{"compound": "K2NaLiPbO4", "space_group": "Cm", "method": "r²SCAN", "volume of the conventional unit cell [Å³]": 271.4, "number of atoms in the cell": 18}
{"compound": "CaAgTeF", "space_group": "P4/nmm", "method": "r²SCAN", "volume of the conventional unit cell [Å³]": 166.5, "number of formula units Z": 2, "volume per atom [Å³]": 20.81}
{"compound": "NaMnAsO₄", "space_group": "Pnma", "method": "PET-OMat-S (machine-learned potential)", "remark": "not the ground state", "volume of the conventional unit cell (28 atoms) [Å³]": 374.7, "volume per atom [Å³]": 13.38}
{"compound": "LiMoO₂", "space_group": "F4̄3m", "method": "HSEsol", "volume of the conventional unit cell (Z = 16) [Å³]": 559.4}
{"compound": "Zr2CrN", "space_group": "P63/mmc", "method": "PBEsol", "volume of the conventional unit cell (Z = 2) [Å³]": 121.1, "volume per atom [Å³]": 15.14}
{"compound": "Tl6NbAsSe8", "space_group": "P-43m", "method": "PBE", "volume of the conventional unit cell [Å³]": 514.4, "number of atoms in the cell": 16}
{"compound": "CuS₃Br", "space_group": "Pmna", "method": "r²SCAN", "volume of the conventional unit cell [Å³]": 453.4, "number of atoms in the cell": 20}
{"compound": "Ba₄SrZr₅O₁₅", "space_group": "Cmmm", "method": "MACE-MPA-0 (machine-learned potential)", "volume of the conventional unit cell [Å³]": 764.6, "number of formula units Z": 2, "volume per atom [Å³]": 15.29}
{"compound": "V₂Ir₃", "space_group": "I4/mmm", "method": "HSE06", "volume of the conventional unit cell (10 atoms) [Å³]": 139.8}
{"compound": "Mg₂ZrTiO₆", "space_group": "R3", "method": "CHGNet 0.3.0 (machine-learned potential)", "volume of the conventional unit cell (hexagonal axes, 60 atoms) [Å³]": 670.0}
{"compound": "C₁₃H₁₁CdNO₇", "space_group": "P1̄", "method": "r2SCAN+rVV10", "volume of the conventional unit cell [Å³]": 612.5, "number of atoms in the cell": 66}
{"compound": "Sr₂HfSnO₆", "space_group": "Fm3̄m", "method": "PBE", "volume of the conventional unit cell [Å³]": 562.3, "number of atoms in the cell": 40}
{"compound": "Sr₂ScOsO₆ double perovskite", "method": "r²SCAN", "volume of the conventional unit cell [Å³]": 255.2, "number of atoms in the cell": 20}
{"compound": "HfZrNiSi₃", "space_group": "Amm2", "method": "LDA", "volume of the conventional unit cell (12 atoms) [Å³]": 186.9}
{"compound": "CuAlO₂", "space_group": "C2/m", "method": "MACE-MPA-0 (machine-learned potential)", "volume of the conventional unit cell [Å³]": 82.55, "number of formula units Z": 2, "volume per atom [Å³]": 10.32}
{"compound": "Zr₃NiAl₂N", "space_group": "Fd3̄m", "method": "PBEsol", "volume of the conventional unit cell [Å³]": 1704, "number of formula units Z": 16, "volume per atom [Å³]": 15.21}
{"compound": "ScZrIr₂Ga₄", "space_group": "Amm2", "method": "r²SCAN", "volume of the conventional unit cell [Å³]": 266.2, "number of atoms in the cell": 16, "volume per atom [Å³]": 16.64}
{"compound": "LaTa3O9", "space_group": "Pnma", "method": "r²SCAN", "volume of the conventional unit cell (Z = 4) [Å³]": 634.4}
{"compound": "ScTiB₄", "space_group": "Immm", "method": "HSE06", "volume of the conventional unit cell (12 atoms) [Å³]": 109.5}
{"compound": "NpS₂", "space_group": "P4/nmm", "method": "r²SCAN", "volume of the conventional unit cell [Å³]": 124.6, "number of atoms in the cell": 6, "volume per atom [Å³]": 20.77}
{"compound": "Ba₃CaSi₈", "space_group": "Cmmm", "method": "SevenNet-l3i5 (machine-learned potential)", "volume of the conventional unit cell [Å³]": 589.8, "number of atoms in the cell": 24}
{"compound": "In2Ga2AsN3", "space_group": "Fmm2", "method": "SevenNet-0 (machine-learned potential)", "volume of the conventional unit cell (Z = 4) [Å³]": 535.8}
{"compound": "MnIrBr6", "space_group": "R-3", "method": "HSE06", "remark": "doubtful", "volume of the conventional unit cell (hexagonal axes) [Å³]": 638.5, "number of formula units Z": 3}
{"compound": "Zr₂Se₃S₃", "space_group": "Pm", "method": "r2SCAN+rVV10", "volume of the conventional unit cell [Å³]": 183.3, "number of formula units Z": 1}